Calculated properties

r2SCAN meta-GGA gives FeCo2RhN (P4/mmm) a reflectance at 450 nm of 54 %, a reflectance at 550 nm of 57 %, a reflectance at 633 nm of 50 % and a reflectance at 650 nm of 50 %.
r2SCAN meta-GGA predicts that VMn2Zn (P4/mmm) has a reflectance at 450 nm of 52 %, a reflectance at 550 nm of 50 %, a reflectance at 633 nm of 50 % and a reflectance at 650 nm of 50 %.
r2SCAN meta-GGA gives Ti₂FeNi (P4/mmm, no. 123) a reflectance at 450 nm of 49 %, a reflectance at 550 nm of 48 %, a reflectance at 633 nm of 50 % and a reflectance at 650 nm of 49 %.
r2SCAN meta-GGA gives Mg₂Cu₃Ge (R-3m, no. 166) a reflectance at 450 nm of 65 %, a reflectance at 550 nm of 70 %, a reflectance at 633 nm of 75 % and a reflectance at 650 nm of 75 %.
r2SCAN meta-GGA gives FeRu3Si2 (P4/mmm) a reflectance at 450 nm of 49 %, a reflectance at 550 nm of 52 %, a reflectance at 633 nm of 49 % and a reflectance at 650 nm of 49 %.
r2SCAN meta-GGA gives YZrCu4Si4 (P4/mmm) a reflectance at 450 nm of 50 %, a reflectance at 550 nm of 54 %, a reflectance at 633 nm of 55 % and a reflectance at 650 nm of 55 %.
r2SCAN meta-GGA gives Pd₅PbSb (P4/mmm, no. 123) a reflectance at 450 nm of 53 %, a reflectance at 550 nm of 63 %, a reflectance at 633 nm of 68 % and a reflectance at 650 nm of 68 %.
r2SCAN meta-GGA gives PdCu₅Ga₂ (Pbam, no. 55) a reflectance at 450 nm of 59 %, a reflectance at 550 nm of 63 %, a reflectance at 633 nm of 64 % and a reflectance at 650 nm of 66 %.
r2SCAN meta-GGA predicts that Ca₅MgCu₄ (C2/m, no. 12) has a reflectance at 450 nm of 60 %, a reflectance at 550 nm of 70 %, a reflectance at 633 nm of 76 % and a reflectance at 650 nm of 77 %.
r2SCAN meta-GGA predicts that Mg5Ni6Ge (Immm) has a reflectance at 450 nm of 44 %, a reflectance at 550 nm of 47 %, a reflectance at 633 nm of 55 % and a reflectance at 650 nm of 56 %.
r2SCAN meta-GGA predicts that Y₃RhAl₃Sn₂ (P-62m, no. 189) has a reflectance at 450 nm of 51 %, a reflectance at 550 nm of 49 %, a reflectance at 633 nm of 51 % and a reflectance at 650 nm of 50 %.
r2SCAN+rVV10 gives Na₃Cl (P4/mmm, no. 123) a reflectance at 450 nm of 73 %, a reflectance at 550 nm of 76 %, a reflectance at 633 nm of 71 % and a reflectance at 650 nm of 70 %.